Computed values

crystal, symmetry, theory, remark, result
KTiF₂Cl₂, No. 123, PBEsol, -, unit cell volume 123.7 Å³; number of atoms in the cell 6
ErFe₆Co₆B₆, No. 166, PBE, -, "unit-cell volume (hexagonal axes, Z = 3) 566.0 Å³; volume per atom 9.930 Å³"
Cu₃NbS₄, No. 121, PBEsol, -, cell volume V 290.8 Å³; number of formula units Z 2; volume per atom 18.18 Å³
Ba₂Mn₂O₅, No. 74, r2SCAN+U, -, volume of the conventional unit cell (Z = 4) 532.4 Å³; volume per atom 14.79 Å³
low-temperature triclinic IrTe₂, -, PET-OMat-S (machine-learned potential), -, unit-cell volume (Z = 5) 381.8 Å³
Nb₃Fe₈Zn, No. 156, HSE06, not the ground state; doubtful, unit cell volume 170.1 Å³; number of atoms in the cell 12; volume per atom 14.17 Å³
La₃Al₂Sn₂, No. 71, r²SCAN, -, conventional cell volume 411.4 Å³; number of atoms in the cell 14; volume per atom 29.38 Å³
TaNb2Rh3, P4/mmm, r2SCAN+rVV10, -, unit cell volume 92.96 Å³; number of atoms in the cell 6; volume per atom 15.49 Å³
EuGa₂, No. 191, r²SCAN, -, volume of the conventional unit cell (Z = 1) 71.28 Å³
FrK₃Br₄, No. 65, PBEsol, -, volume of the unit cell (16 atoms) 621.8 Å³
LiCr₂Re₂F₁₅, No. 182, r2SCAN+U, -, volume of the conventional unit cell 494.8 Å³; number of atoms in the cell 40; volume per atom 12.37 Å³
P₂S₇, No. 14, r2SCAN+rVV10, -, unit-cell volume (36 atoms) 882.7 Å³; volume per atom 24.52 Å³
Ru₂GeSn, No. 123, LDA, -, volume of the unit cell 59.29 Å³; number of atoms in the cell 4
KFeO2, Pbca, r2SCANh, -, unit-cell volume 988.8 Å³; number of atoms in the cell 64
CsBC, No. 187, LDA, -, unit cell volume (3 atoms) 42.72 Å³
Li₂(NH₃BH₃)(BH₄)₂, No. 62, r²SCAN, -, cell volume V 628.8 Å³; number of atoms in the cell 80; volume per atom 7.860 Å³
EuNi₄Sb₂, No. 166, MACE-MPA-0 (machine-learned potential), -, "conventional cell volume (hexagonal axes, Z = 3) 374.6 Å³"
NaAgTa₂O₆, No. 146, r²SCAN, -, unit-cell volume (hexagonal axes) 360.0 Å³; number of formula units Z 3; volume per atom 12.00 Å³
rutile MoO2, P42/mnm, TPSS, -, cell volume V (Z = 2) 66.64 Å³; volume per atom 11.11 Å³
Li₂Ag₂SO, No. 71, PBE, -, unit cell volume 424.2 Å³; number of formula units Z 4
K₂Co₂Si₂O₇(O₂), No. 2, r²SCAN, -, cell volume 227.6 Å³; number of atoms in the cell 15
Na2CaOF2, P4/mmm, PBE, -, unit-cell volume 101.9 Å³; number of formula units Z 1
AgAu₃I₄, No. 12, HSE06+D3, -, volume of the unit cell (Z = 2) 499.7 Å³; volume per atom 31.23 Å³
Ni2RhCu, Cm, r²SCAN, -, volume of the unit cell (8 atoms) 93.76 Å³
GdCo₂IrPt₂, No. 74, r²SCAN, doubtful, unit cell volume 399.6 Å³; number of atoms in the cell 24
RbKCaH₄, No. 107, PBEsol, -, unit-cell volume (14 atoms) 277.2 Å³; volume per atom 19.80 Å³
Cs2YbCl4, I4/mmm, LDA, -, unit cell volume 444.0 Å³; number of atoms in the cell 14
ZrNbAl₂Ga₂, No. 44, PBEsol, -, unit cell volume (12 atoms) 192.5 Å³; volume per atom 16.04 Å³
RuMo5N6, P-3m1, PBE, -, volume of the conventional unit cell (Z = 1) 120.1 Å³
K2InBr4Cl, I4mm, PBEsol, -, conventional cell volume 556.3 Å³; number of atoms in the cell 16
Ca₂NH, No. 164, r²SCAN, -, conventional cell volume (Z = 1) 64.84 Å³
Ca₂PdH₄, No. 139, MACE-MPA-0 (machine-learned potential), -, volume of the unit cell (14 atoms) 177.8 Å³